[GGA-PBEsol] Zn₂ScInAl₂O₈ (space group C2/m, #12): unit cell volume (Z = 2) = 303.4 Å³
[r²SCAN] Zn4Si2O7(OH)2·H2O (space group Imm2): unit cell volume = 460.0 Å³, number of formula units Z = 2
[r2SCAN+U] Rb₂NaVOF₅ (space group I4mm, #107): unit cell volume (Z = 2) = 298.4 Å³, volume per atom = 14.92 Å³
[PET-MAD-S 1.6+D3(BJ) (machine-learned potential)] MgCd3SeTe3 (space group Cm): unit cell volume = 521.3 Å³, number of formula units Z = 2
[PET-MAD-S 1.6 (machine-learned potential)] KScSeTe (space group R3m, #160): unit cell volume (hexagonal axes, Z = 3) = 350.1 Å³
[r²SCAN] Ti3Pd7 (space group Pmmm): unit cell volume (Z = 1) = 151.4 Å³
[GGA-PBEsol] Rb₂GeF₄Br₂ (space group I4/mmm, #139): unit cell volume (Z = 2) = 447.8 Å³, volume per atom = 24.88 Å³
[MACE-MPA-0 (machine-learned potential)] zircon-type dysprosium arsenate: unit cell volume (24 atoms) = 327.3 Å³